Simulation summary

Q: What does r²SCAN+rVV10 give for hexagonal ordered W0.5Mo0.5Se2 (P-6m2) (calculated at 600 K)?
A: The median heat-carrier speed in the most thermally conductive direction is 2.4 km/s and the median lifetime of phonons carrying heat along the best-conducting direction is 20 ps.

Task: estimate the r²SCAN+rVV10 result for trigonal CoTaTe2 (P3m1) (calculated at 600 K).
Answer: median speed of heat-carrying phonons along the lowest-κ direction 1.4 km/s and median lifetime of heat-carrying phonons along the direction of lowest thermal conductivity 92 ps

Q: What does r²SCAN+U give for AgNiIrF6 (P-31c) (at 300 K)?
A: The median heat-carrier speed in the most thermally conductive direction is 1.4 km/s and the median lifetime of phonons carrying heat along the best-conducting direction is 5.5 ps.

Task: estimate the r²SCAN+rVV10 result for monoclinic Li2O3Te (C2/c) (calculated at 300 K).
Answer: median heat-carrier speed in the most thermally conductive direction 2.1 km/s and median lifetime of phonons carrying heat along the best-conducting direction 13 ps

Task: estimate the r²SCAN result for Ag3Mg2PtO6 (C2/m) (at 300 K).
Answer: median heat-carrier speed in the most thermally conductive direction 3.2 km/s and median lifetime of phonons carrying heat along the best-conducting direction 50 ps

Q: What does r²SCAN+rVV10 give for PtSeS (P21/m) (at 300 K)?
A: The median heat-carrier speed in the most thermally conductive direction is 2.2 km/s and the median lifetime of phonons carrying heat along the best-conducting direction is 36 ps.

Q: What does r²SCAN+U give for α-Fe2O4Si (calculated at 300 K)?
A: The median speed of heat-carrying phonons along the lowest-κ direction is 2.2 km/s and the median lifetime of heat-carrying phonons along the direction of lowest thermal conductivity is 5.1 ps.

Q: What does r²SCAN+U give for trigonal Mn2O6Zn (P-31m) (calculated at 600 K)?
A: The median heat-carrier speed in the most thermally conductive direction is 2.8 km/s and the median lifetime of phonons carrying heat along the best-conducting direction is 2.3 ps.

Task: estimate the r²SCAN+rVV10 result for Zn2In2S5 (P63mc) (at 300 K).
Answer: median heat-carrier speed in the most thermally conductive direction 1.8 km/s and median lifetime of phonons carrying heat along the best-conducting direction 11 ps

Task: estimate the r²SCAN+rVV10 result for BaCuCrTe3 (P21/m) (at 600 K).
Answer: median heat-carrier speed in the most thermally conductive direction 1.3 km/s and median lifetime of phonons carrying heat along the best-conducting direction 4.8 ps

Q: What does r²SCAN+rVV10 give for α-OPb (calculated at 600 K)?
A: The median heat-carrier speed in the most thermally conductive direction is 1.6 km/s and the median lifetime of phonons carrying heat along the best-conducting direction is 5.6 ps.

Task: estimate the r²SCAN result for monoclinic CuF2 (P21/c) (calculated at 300 K).
Answer: median heat-carrier speed in the most thermally conductive direction 2.2 km/s and median lifetime of phonons carrying heat along the best-conducting direction 3.6 ps

Q: What does r²SCAN+U give for MnGeTeO6 (P-31c) (at 600 K)?
A: The median speed of heat-carrying phonons along the lowest-κ direction is 2.1 km/s and the median lifetime of heat-carrying phonons along the direction of lowest thermal conductivity is 6.4 ps.

Q: What does r²SCAN+rVV10 give for triclinic Hg2NpO4 (P-1) (calculated at 300 K)?
A: The median speed of heat-carrying phonons along the lowest-κ direction is 1.2 km/s and the median lifetime of heat-carrying phonons along the direction of lowest thermal conductivity is 11 ps.

Task: estimate the r²SCAN+rVV10 result for monoclinic Hf2S6Zr (C2/m) (calculated at 300 K).
Answer: median heat-carrier speed in the most thermally conductive direction 3.1 km/s and median lifetime of phonons carrying heat along the best-conducting direction 58 ps

Task: estimate the r²SCAN+rVV10 result for KTbS2 (R-3m) (at 300 K).
Answer: median heat-carrier speed in the most thermally conductive direction 1.7 km/s and median lifetime of phonons carrying heat along the best-conducting direction 11 ps

Task: estimate the r²SCAN+rVV10 result for tetragonal HgLiO4P (P-421m) (calculated at 300 K).
Answer: median heat-carrier speed in the most thermally conductive direction 2.1 km/s and median lifetime of phonons carrying heat along the best-conducting direction 7.6 ps

Task: estimate the r²SCAN+rVV10 result for orthorhombic AlBa2InTe5 (Cmc21) (calculated at 300 K).
Answer: median speed of heat-carrying phonons along the lowest-κ direction 0.98 km/s and median lifetime of heat-carrying phonons along the direction of lowest thermal conductivity 14 ps

Task: estimate the r²SCAN+rVV10 result for monoclinic CrSe4Te2W2 (Pc) (calculated at 300 K).
Answer: median speed of heat-carrying phonons along the lowest-κ direction 1.1 km/s and median lifetime of heat-carrying phonons along the direction of lowest thermal conductivity 100 ps

Task: estimate the r²SCAN+rVV10 result for epsilon-MoO3 (calculated at 600 K).
Answer: median heat-carrier speed in the most thermally conductive direction 3.1 km/s and median lifetime of phonons carrying heat along the best-conducting direction 2.3 ps

Task: estimate the r²SCAN+U result for triclinic CoO14S2Te2Y2 (P-1) (calculated at 300 K).
Answer: median vg (heat carriers) 2.3 km/s and median phonon lifetime (heat-carrying modes) 6.1 ps

Task: estimate the r²SCAN result for orthorhombic Nb2O4Sr (Pbcm) (calculated at 600 K).
Answer: median heat-carrier speed in the most thermally conductive direction 2.9 km/s and median lifetime of phonons carrying heat along the best-conducting direction 4.3 ps

Q: What does r²SCAN+rVV10 give for orthorhombic BiFO (Pnma) (calculated at 300 K)?
A: The median speed of heat-carrying phonons along the lowest-κ direction is 1.3 km/s and the median lifetime of heat-carrying phonons along the direction of lowest thermal conductivity is 3.2 ps.

Task: estimate the r²SCAN result for Ca4TbO(BO3)3 (Cm) (at 300 K).
Answer: median vg (heat carriers) 2.7 km/s

Q: What does r²SCAN give for tetragonal AsErOZn (P4/nmm) (calculated at 300 K)?
A: The median heat-carrier speed in the most thermally conductive direction is 1.8 km/s and the median lifetime of phonons carrying heat along the best-conducting direction is 7.2 ps.

Task: estimate the r²SCAN result for trigonal AsBO5Pb (P31) (calculated at 300 K).
Answer: median speed of heat-carrying phonons along the lowest-κ direction 1.3 km/s

Q: What does r²SCAN+rVV10 give for orthorhombic FLaSe (Pnma) (calculated at 300 K)?
A: The median heat-carrier speed in the most thermally conductive direction is 1.8 km/s and the median lifetime of phonons carrying heat along the best-conducting direction is 9.0 ps.

Task: estimate the r²SCAN result for trigonal As2CdO6 (P-31m) (calculated at 300 K).
Answer: median speed of heat-carrying phonons along the lowest-κ direction 2.2 km/s and median lifetime of heat-carrying phonons along the direction of lowest thermal conductivity 12 ps

Q: What does r²SCAN+U give for trigonal CrO8RbS2 (P-3) (calculated at 600 K)?
A: The median speed of heat-carrying phonons along the lowest-κ direction is 1.8 km/s.

Q: What does r²SCAN give for Ba4MgSi2N6 (Fddd) (at 300 K)?
A: The median heat-carrier speed in the most thermally conductive direction is 3.2 km/s and the median lifetime of phonons carrying heat along the best-conducting direction is 1.0 ps.

Q: What does r²SCAN+rVV10 give for orthorhombic AsGeTe (Pnna) (calculated at 600 K)?
A: The median speed of heat-carrying phonons along the lowest-κ direction is 0.83 km/s and the median lifetime of heat-carrying phonons along the direction of lowest thermal conductivity is 19 ps.

Q: What does r²SCAN give for rhombohedral FNTh (R-3m) (calculated at 600 K)?
A: The median speed of heat-carrying phonons along the lowest-κ direction is 1.7 km/s and the median lifetime of heat-carrying phonons along the direction of lowest thermal conductivity is 11 ps.